BeSr<sub>4</sub>Sb<sub>2</sub>Te<sub>2</sub> in No. 49 by r²SCAN+rVV10 -> cell volume (18 atoms) 593.8 Å³
sodium sulfide (Na<sub>2</sub>S) in No. 225 by rSCAN -> unit cell volume (Z = 4) 273.6 Å³